Task: estimate the r2SCAN+rVV10 result for ZnO in P4_2/mnm.
Answer: unit cell volume (Z = 4) 97.76 Å³

Q: What does HSE give for MgMn2Au2Sn in Imm2 (remark: not the ground state; doubtful: it relaxed to a cell whose proportions differ from the given one's by over 8%)?
A: The cell volume (Z = 2) is 240.9 Å³ and the volume per atom is 20.07 Å³.

Q: What does r2SCAN+U give for Cs6V2Br5F7 in P4/mmm?
A: The unit cell volume is 534.6 Å³ and the number of formula units Z is 1.

Task: estimate the r²SCAN result for FeSe2 in Pa-3.
Answer: unit cell volume (12 atoms) 192.2 Å³

Q: What does r²SCAN give for Ba2Au in R-3m?
A: The volume of the unit cell (hexagonal axes, 9 atoms) is 452.2 Å³.

Task: estimate the r²SCAN result for NaTlGa2Te4 in P4/mcc.
Answer: volume of the conventional unit cell 488.0 Å³ and number of formula units Z 2

Q: What does r²SCAN give for Re4Os3B3 in P6_3mc?
A: The cell volume V is 236.4 Å³ and the number of atoms in the cell is 20.

Q: What does GGA-PBEsol give for ZrTaWMoAl12 in Pmm2?
A: The unit cell volume (Z = 1) is 249.3 Å³.